Calculated properties

formula  symmetry  method  remark  result
Zr₃TaN  Pm3̄m  r2SCAN+SOC  -  cell volume (5 atoms) 90.66 Å³
Ca₂Mg₆ZnN₆  P6₃/mmc  r2SCAN  -  cell volume V 398.1 Å³; number of atoms in the cell 30; volume per atom 13.27 Å³
Ba₆Cd₂Zn  Fmmm  r2SCAN  -  unit cell volume (Z = 4) 1662 Å³; volume per atom 46.16 Å³
Cs₃KW₂O₈  P3̄m1  r2SCAN+U  -  unit cell volume (14 atoms) 308.4 Å³
SnZnS2  Cm  MACE-MPA-0+D3(BJ) (machine-learned potential)  doubtful: it relaxed to a cell whose proportions differ from the given one's by over 8%  cell volume (Z = 2) 174.3 Å³
Al2O3  R-3  PBE  -  unit-cell volume (hexagonal axes, 30 atoms) 276.4 Å³
Zr₃Ti₂NiSb₃  P6₃/mcm  PBE  -  volume of the conventional unit cell (Z = 2) 352.3 Å³
GaAlAsP  R3m  r2SCANh  -  unit cell volume (hexagonal axes) 257.6 Å³; number of formula units Z 3; volume per atom 21.47 Å³
TaNbPd  P4/nmm  r2SCAN  -  conventional cell volume 101.5 Å³; number of formula units Z 2; volume per atom 16.92 Å³
CuCd  Pnma  SevenNet-0 (machine-learned potential)  -  unit-cell volume (Z = 4) 131.7 Å³
Mg₃Na₂P₂S  P4/mmm  PBEsol  -  unit cell volume 150.0 Å³; number of formula units Z 1
trigonal K₂GeF₆  -  r2SCAN+D3(BJ)  -  unit cell volume (Z = 1) 123.0 Å³; volume per atom 13.67 Å³
ZrFe₃B₂  P6/mmm  r2SCAN  -  conventional cell volume 64.44 Å³; number of formula units Z 1
MnRhGe  Ima2  PBE  -  cell volume V (36 atoms) 532.1 Å³; volume per atom 14.78 Å³
Cd₅SSeTe₃  R3m  r2SCAN+D3(BJ)-ATM  -  cell volume V (hexagonal axes) 942.5 Å³; number of atoms in the cell 30
GeMgO₂  P2₁/m  r2SCAN  -  unit cell volume (8 atoms) 108.5 Å³